Computed values

crystal  space group  theory  result
tetragonal Cu4KSe4Sn  P4/mmm  r²SCAN  unit-cell volume (Z = 1) 204.1 Å³
orthorhombic Cu6Pd2Ru  Immm  PET-OMat-S (machine-learned potential)  unit-cell volume 232.2 Å³; number of formula units Z 2
orthorhombic Br5Cs2IPbSn  Pmmm  GGA-PBEsol  unit-cell volume 407.6 Å³; number of atoms in the cell 10
tetragonal AgCu  P4/nmm  EAM (force field)  unit-cell volume 59.37 Å³; number of formula units Z 2
La2HfZrGe2  C2/m  GGA-PBEsol  unit-cell volume 290.7 Å³; number of atoms in the cell 12
trigonal Ni23O24Os  P-3m1  r2SCAN+U  unit-cell volume (Z = 1) 443.5 Å³; volume per atom 9.240 Å³
tetragonal CuRhRu4Ti6  I4/mmm  SOGGA  unit-cell volume 337.4 Å³; number of atoms in the cell 24; volume per atom 14.06 Å³
V5Fe3  Cmmm  PET-OMat-S (machine-learned potential)  unit-cell volume (16 atoms) 193.5 Å³
tetragonal H5InK2  P4/mmm  GGA-PBEsol  unit-cell volume 137.8 Å³; number of atoms in the cell 8
monoclinic BiCs2S4Y  P2/m  PET-OMAD-S (machine-learned potential)  unit-cell volume 229.7 Å³; number of atoms in the cell 8
K2CdBr4  C2/m  PET-OMAD-S (machine-learned potential)  unit-cell volume (14 atoms) 430.6 Å³
T′-Nd2CuO4  I4/mmm  MS2  unit-cell volume 188.6 Å³; number of atoms in the cell 14
cubic magnesium silicide  Fm-3m  GGA-PBEsol  unit-cell volume 253.0 Å³; number of atoms in the cell 12
Pu(SeO3)2  P21/c  r²SCAN  unit-cell volume 527.4 Å³; number of atoms in the cell 36
rock-salt YbSe  Fm-3m  vdW-DF3-opt2  unit-cell volume 193.2 Å³; number of formula units Z 4
monoclinic O12Pb3TiZr2  Pc  r2SCAN+rVV10  unit-cell volume (36 atoms) 450.4 Å³; volume per atom 12.51 Å³